La2Tc2Br (lanthanum technetium bromide) in P63/mmc | r²SCAN+rVV10 | imaginary part of the interband dielectric function at 3 eV: 18 | imaginary part of the interband dielectric function at 5 eV: 7.9
Co4(SeO3)3Cl2 in Pnma | r²SCAN+U | magnetic moment: 0.00 μB per atom
Zr2MnIr3Si4 (zirconium manganese iridium silicide) in P-4m2 | r2SCAN | maximum ρλ over the transport axes: 34.0 ×10⁻¹⁶ Ω m²
C7H8N2O3 in Pnma | r²SCAN+rVV10 | ΔE(VB1–VB2): 0.00 eV